Task: estimate the r2SCAN+rVV10 result for Cs2TeS4 [C2/m].
Answer: net moment per formula unit 0.00 μB

Q: What does DFT (PBEsol) give for VFeSb [F-43m]?
A: The net magnetic moment per formula unit is 0.00 μB.

Q: What does LAK give for CrHf4NbN6 [P-3m1] (remark: another spin order may be lower)?
A: The net magnetic moment per formula unit is 2.06 μB.

Q: What does r2SCAN meta-GGA give for BaMnRuAs2 [P4/mmm]?
A: The net magnetic moment is 0.00 μB/formula unit.

Q: What does r2SCAN meta-GGA give for Hf4Fe4Si7 [I4/mmm]?
A: The magnetic moment is 0.00 μB/formula unit.

Task: estimate the DFT (PBE) result for CeAgCuGe2 [I-4m2] (remark: another spin order may be lower).
Answer: total spin moment 0.80 μB per formula unit

Q: What does r2SCAN+rVV10 give for La2CrCoO6 [R-3] (remark: doubtful: the run may have ended in a false, metastable or unconverged electronic or spin state)?
A: The total spin moment is 6.67 μB per formula unit.

Q: What does HSE06 hybrid DFT give for Ni3In [P63/mmc] (remark: other calculations of this phase find no net moment)?
A: The magnetic moment is 1.72 μB per formula unit.